First-principles data

orthorhombic Ca₂Cu₃Si₅ (space group Ibam, #72); r2SCAN; magnetic moment per formula unit 0.00 μB